According to DFT-r2SCAN, Li4NiCu7Si4 [P-43m, no. 215] has a unit cell volume (Z = 1) of 182.2 Å³. At the DFT-r2SCAN level, fcc indium shows a unit cell volume (4 atoms) of 105.6 Å³. At the MACE-MPA-0 (machine-learned potential) level, Ta8Ru3Cu5 [P4mm, no. 99] shows a unit cell volume of 246.3 Å³ and a number of atoms in the cell of 16. According to SCAN, LiF2H [R-3m] has a unit cell volume (hexagonal axes, Z = 3) of 97.46 Å³ and a volume per atom of 8.122 Å³. According to DFT-r2SCAN, K2AlOHF5 [P2] has a unit cell volume (Z = 2) of 276.2 Å³. At the DFT-PBE level, barium titanium oxide [R-3, no. 148] shows a unit cell volume (hexagonal axes, Z = 6) of 446.6 Å³. At the r2SCAN+rVV10 level, Cs3RbPu2Br9 [C2/m, no. 12] shows a unit cell volume (Z = 2) of 1241 Å³ and a volume per atom of 41.37 Å³. According to DFT-PBEsol, famatinite Cu3SbS4 [I-42m] has a unit cell volume of 303.0 Å³, a number of formula units Z of 2 and a volume per atom of 18.94 Å³. At the DFT-r2SCAN level, LiSrN [P4_2/mmc, no. 131] shows a unit cell volume of 107.9 Å³ and a number of atoms in the cell of 6. According to DFT-PBE, caesium antimonide [Pm-3m, no. 221] has a unit cell volume (Z = 1) of 441.0 Å³. At the r2SCAN+rVV10 level, YSc7In4N12 [I4mm, no. 107] shows a unit cell volume of 577.6 Å³ and a number of atoms in the cell of 48. According to DFT-PBEsol, Sn2SiGe3 [P3m1, no. 156] has a unit cell volume of 156.6 Å³ and a number of atoms in the cell of 6. At the DFT-r2SCAN level, Lu2Re2Si2C [C2/m, no. 12] shows a unit cell volume of 228.9 Å³ and a number of atoms in the cell of 14. According to DFT-r2SCAN, Mg3Ag6Ga [P21/m] has a unit cell volume (Z = 2) of 350.8 Å³ and a volume per atom of 17.54 Å³. At the r2SCAN+D3(BJ) level, C2H8N2 [P2_1/c, no. 14] shows a unit cell volume of 162.7 Å³ and a number of atoms in the cell of 24. At the DFT (LDA) level, SnSi2CGe2 [P3m1, no. 156] shows a unit cell volume (Z = 1) of 112.1 Å³. According to DFT-PBEsol, CaCuAuSn2 [P-1, no. 2] has a unit cell volume of 445.6 Å³ and a number of atoms in the cell of 20. At the GAM level, Mo2RhIr [Pmmm, no. 47] shows a unit cell volume (Z = 1) of 59.29 Å³ and a volume per atom of 14.82 Å³. According to r2SCAN+rVV10, PtZrIrS5 [P3m1] has a unit cell volume (Z = 6) of 972.5 Å³. According to PET-MAD-S 1.6 (machine-learned potential), SrMgS2 [R-3m, no. 166] has a unit cell volume (hexagonal axes) of 267.1 Å³ and a number of formula units Z of 3. At the DFT (LDA) level, ZrTiN2 [Pmmn] shows a unit cell volume (8 atoms) of 82.82 Å³. At the r2SCAN+rVV10 level, Na2CdSnBr6 [R3] shows a unit cell volume (hexagonal axes, Z = 3) of 899.4 Å³. At the DFT-r2SCAN level, cesium calcium phosphate [P6_3, no. 173] shows a unit cell volume of 270.8 Å³ and a number of formula units Z of 2. According to DFT (LDA), TaCuPtPd [I-4m2, no. 119] has a unit cell volume of 113.8 Å³ and a number of atoms in the cell of 8.